At the r2SCAN+rVV10 level, Ir4Sn5 (#116) shows a volume of the unit cell (Z = 4) of 712.1 Å³ and a volume per atom of 19.78 Å³.